- mercury zinc telluride HgZnTe2 [P3m1, no. 156]: HSE06 volume of the conventional unit cell 257.2 Å³, number of formula units Z 2
- Ga7InSe7S [P3m1, no. 156]: PBE+D3(BJ) volume of the conventional unit cell 398.0 Å³, number of formula units Z 1
- Ga2AlBN2As2 [P3m1]: PBE volume of the conventional unit cell 119.6 Å³, number of atoms in the cell 8, volume per atom 14.95 Å³
- actinium copper fluoride AcCuF6 [R-3m, no. 166]: HSE06 volume of the conventional unit cell (hexagonal axes, Z = 3) 305.7 Å³
- Sr2ZrTiO6 [I4/m]: PBEsol volume of the conventional unit cell 255.2 Å³, number of atoms in the cell 20, volume per atom 12.76 Å³
- Co-Cu-Al compound Co2CuAl [P4/mmm, no. 123]: PBE volume of the conventional unit cell 46.06 Å³, number of formula units Z 1, volume per atom 11.52 Å³
- scandium indium oxide ScIn3O6 [Cm, no. 8]: PBEsol volume of the conventional unit cell 258.2 Å³, number of formula units Z 2
- Sr3Ru2O7 (SRO327) [I4/mmm, no. 139]: r2SCAN volume of the conventional unit cell 316.5 Å³, number of formula units Z 2
- SbGaSSe2 [R3m, no. 160]: PBEsol+D3 volume of the conventional unit cell (hexagonal axes, Z = 3) 380.4 Å³, volume per atom 25.36 Å³
- Np2Te3 (neptunium(III) telluride) [R-3m, no. 166]: r2SCAN+rVV10 volume of the conventional unit cell (hexagonal axes) 552.0 Å³, number of formula units Z 3
- Nb2O2IBr3 [P1, no. 1]: LDA (remark: doubtful) volume of the conventional unit cell 175.6 Å³, number of atoms in the cell 8, volume per atom 21.95 Å³
- delta-niobium(III) nitride: AM05 volume of the conventional unit cell (Z = 4) 85.48 Å³
- Au-Cu-In-Sn compound Au2CuInSn4 [P2/m, no. 10]: r2SCAN volume of the conventional unit cell (8 atoms) 186.8 Å³
- nickel indium oxide NiInO3 [Cmcm, no. 63]: r2SCAN+U volume of the conventional unit cell 224.6 Å³, number of atoms in the cell 20, volume per atom 11.23 Å³
- Mo-W-Co-Ni compound MoWCo4Ni2 [Cmmm, no. 65]: r2SCAN volume of the conventional unit cell (16 atoms) 182.2 Å³
- magnesium cadmium aluminum oxide MgCdAl4O8 [F-43m, no. 216]: PBEsol volume of the conventional unit cell (56 atoms) 563.8 Å³, volume per atom 10.07 Å³